Calculated properties

## VIr3/H-terminated diamond(110) stack
r²SCAN with HSE06 band edges results
remark: this method failed its lab check
ΦBn: 4.84 eV
ΦBp: 0.46 eV

## Tm(10-10)/WSe2(0001) interface
r²SCAN+rVV10 with HSE06 band edges results
remark: this method failed a lab check: a barrier's change between two metals on one substrate; 4f levels left out
ΦBn: 0.63 eV
ΦBp: 0.79 eV

## Ni3Se2(11-20)/LiOH(001) interface
r²SCAN+rVV10 with HSE06 band edges results
remark: this method failed a lab check: a barrier's change between two metals on one substrate
ΦBn: 1.98 eV
ΦBp: 4.20 eV

## amorphous ZrO2 on 3C-SiC
r²SCAN with hybrid band edges results
remark: a learned potential made the glass; this method failed its lab check
conduction band discontinuity (barrier for electrons): 1.965 eV
valence band discontinuity (barrier for holes): 1.262 eV
measured: the interface of SiC with ZrO2: conduction band offset = 1.6 eV (ZrO2's edge is the higher, film, SiC is 4H polytype)

## Lu/Ga2AsP(110) stack
r²SCAN with HSE06 band edges results
remark: this method failed a lab check: a barrier's change between two contacts on one III–V crystal; this method failed a lab check: a barrier's change between two nitrides or other such compounds on Si or Ge
ΦBn: 1.13 eV
ΦBp: 0.676 eV

## P-6m2 NbN(10-10) on Ia-3 Gd2O3(110)
r²SCAN+rVV10 with HSE06 band edges results
remark: this method failed a lab check: a barrier's change between two metals on one substrate; 4f levels left out
ΦBn: 2.21 eV
ΦBp: 3.18 eV

## Al(100)/Sr3Sn2O7(100) interface
r²SCAN+rVV10 with HSE06 band edges results
remark: this method failed a lab check: a barrier's change between two metals on one substrate
ΦBn: -0.253 eV
ΦBp: 4.38 eV

## ZrSiSe contact to WS2 monolayer
r²SCAN+rVV10 with HSE06 band edges results
remark: this method failed a lab check: a barrier's change between two contacts, against spectra
ΦBn: 1.14 eV
ΦBp: 0.925 eV

## Os(10-10)/BaAl2Te4(100) interface
r²SCAN+rVV10 with HSE06 band edges results
remark: this method failed a lab check: a barrier's change between two metals on one substrate
ΦBn: 0.813 eV
ΦBp: 1.20 eV

## Co(0001) on BaSO4(100) (baryte structure)
r²SCAN+rVV10 with HSE06 band edges results
ΦBn: 3.19 eV

## TiGa3 on 4H-SiC(000-1)
r²SCAN with HSE06 band edges results
remark: this method failed its lab check
ΦBn: 1.32 eV
ΦBp: 1.81 eV

## Ni3Si/Si(100) stack, with O segregation
r²SCAN with HSE06 band edges results
remark: this method failed its lab check
ΦBn: 0.57 eV
ΦBp: 0.55 eV

## Fd-3m YRh2(100) on Pnma CaSnO3(100)
r²SCAN+rVV10 with HSE06 band edges results
remark: this method failed a lab check: a barrier's change between two metals on one substrate
ΦBn: 0.760 eV
ΦBp: 3.45 eV

## Ag(111) bonded to Al2O3(11−20) (corundum type)
r²SCAN+rVV10 with HSE06 band edges results
ΦBn: 3.02 eV
measured: Ag on Al2O3: Schottky barrier for electrons = 2.71 eV (film, 77 K, 2.5 nm thermally grown AlOx tunnel barrier, Fowler-Nordheim tunnelling onset)

## VP4/AlGaAs2(001) stack
r²SCAN with HSE06 band edges results
remark: this method failed its lab check
ΦBn: 0.99 eV
ΦBp: 0.75 eV

## Nb3Ir/Si(111) stack
r²SCAN with HSE06 band edges results
remark: this method failed its lab check
ΦBn: 0.31 eV
ΦBp: 0.81 eV